{"formula": "Ta3VO8", "sg": "Cmmm", "xc": "r2SCAN meta-GGA", "total spin moment [μB/formula unit]": 0.00}